DFT results

According to DFT (r2SCAN), tremolite (Ca2H2Mg5O24Si8) has a highest phonon frequency of 3839 cm-1, a mean phonon frequency of 551 cm-1, a Debye temperature of the mean phonon frequency of 1056 K, a widest phonon gap of 2676 cm-1, a zero point energy of 102.4 meV/atom and an isochoric specific heat at 298 K of 0.799 J/(g K).